| Formula | Symmetry | System | Functional | Remark | Cleavage energy [J/m²] |
|---|---|---|---|---|---|
| HfSTe | P2/m | 2D sheet, 1L nanosheet | BEEF-vdW | - | 0.22 |
| KPb<sub>2</sub>C<sub>2</sub>O<sub>6</sub>F | P6<sub>3</sub>/mmc | 2D sheet, 1L nanosheet | HSE06+D3 | - | 0.42 |
| WMo<sub>2</sub>Se<sub>3</sub>Te<sub>3</sub> | Cm | 2D sheet, 2-layer slab | r2SCAN+D3(BJ) | - | 0.45 |
| BiSb3Se4Te2 | Cm | sheet, 2 layers | r2SCAN+D3(BJ)-ATM | - | 0.25 |
| CdSn<sub>2</sub>S<sub>3</sub> | Imm2 | 2D sheet, 1L nanosheet | r2SCAN+rVV10 | doubtful: it relaxed to a cell whose proportions differ from the given one's by over 8% | 0.33 |
| ordered GaTe<sub>0.375</sub>Se<sub>0.625</sub> | Cm | 2D sheet, 2-layer slab | PET-OMAD-S+D3(BJ) (machine-learned potential) | - | 0.50 |
| NiI<sub>3</sub> | R-3 | 2D sheet, 2-layer slab | rVV10 | - | 0.36 |
| ordered MoS<sub>1.5</sub>Te<sub>0.5</sub> | C2/m | 2D sheet, 3-layer slab | SevenNet-l3i5+D3(BJ) (machine-learned potential) | - | 0.52 |
| In3Ga5Se4S4 | Pm | sheet, 1 layer | r2SCAN+D3(BJ) | - | 0.25 |
| ordered MoS<sub>1.5</sub>Se<sub>0.5</sub> | Pmc2<sub>1</sub> | 2D sheet, 1L nanosheet | HSE06+D3 | - | 0.36 |
| MgS2C2O6F6 | R-3 | sheet, 1 layer | SevenNet-l3i5+D3(BJ) (machine-learned potential) | - | 0.13 |
| ScAlCl<sub>6</sub> | R3 | 2D sheet, 2-layer slab | rev-vdW-DF2 | - | 0.20 |
| ScBi<sub>4</sub>SbTe<sub>9</sub> | Cm | 2D sheet, 1L nanosheet | r2SCAN+D3(BJ) | - | 0.31 |
| boron monoselenide | R-3m | 2D sheet, 1L nanosheet | r2SCAN+D3(BJ) | - | 0.29 |
| V<sub>2</sub>Te<sub>3</sub> | C2/m | 2D sheet, 2-layer slab | rVV10 | - | 0.46 |
| silicon monotelluride | Cmc2<sub>1</sub> | 2D sheet, 3-layer slab | optPBE-vdW | - | 0.32 |
| ordered MoSe<sub>1.5</sub>Te<sub>0.5</sub> | C2/m | 2D sheet, 1L nanosheet | HSE06+D3 | - | 0.35 |
| Ge<sub>2</sub>Te<sub>3</sub> | R-3m | 2D sheet, 2-layer slab | r2SCAN+rVV10 | - | 0.38 |
| PdGeS<sub>3</sub> | Cmc2<sub>1</sub> | 2D sheet, 1L nanosheet | rev-vdW-DF2 | - | 0.27 |
| CaThBr<sub>6</sub> | Pmma | 2D sheet, 2-layer slab | PET-OMat-S+D3(BJ) (machine-learned potential) | doubtful: a label or description may not fit the structure that was computed | 0.24 |
| Y2CBr2 | R-3m | sheet, 2 layers | r2SCAN+D3(BJ)-ATM | - | 0.21 |
| MnTa<sub>2</sub>S<sub>6</sub> | C2/m | 2D sheet, 2-layer slab | r2SCAN+D3(BJ) | - | 0.41 |
| InSbSSe2 | P3m1 | sheet, 2 layers | rVV10 | - | 0.41 |
| ordered Hf<sub>0.5</sub>Zr<sub>0.25</sub>Ti<sub>0.25</sub>Se<sub>2</sub> | P2 | 2D sheet, 2-layer slab | r2SCAN+D3(BJ) | - | 0.37 |
| TaFeTe<sub>2</sub> | P3m1 | 2D sheet, 3-layer slab | rVV10 | - | 0.48 |
| ScInS3 | Cmc21 | sheet, 2 layers | r2SCAN+D3(BJ) | - | 0.32 |
| PbSnSSe | Pm | sheet, 1 layer | r2SCAN+rVV10 | - | 0.60 |
| MnS<sub>6</sub>F<sub>2</sub> | C2/m | 2D sheet, 1L nanosheet | HSE06+D3 | not the ground state | 0.28 |
| germanium diiodide | P-3m1 | 2D sheet, 1L nanosheet | LDA | - | 0.14 |
| ordered GeS<sub>0.25</sub>Se<sub>0.5</sub>Te<sub>0.25</sub> | Pm | 2D sheet, 2-layer slab | r2SCAN+rVV10+SOC | - | 0.49 |
| NbSn<sub>2</sub>S<sub>6</sub> | C2/m | 2D sheet, 1L nanosheet | r2SCAN+rVV10 | - | 0.29 |
| ordered Hf<sub>0.25</sub>Zr<sub>0.5</sub>Ti<sub>0.25</sub>Te<sub>2</sub> | P2/m | 2D sheet, 1L nanosheet | r2SCAN+D3(BJ) | - | 0.38 |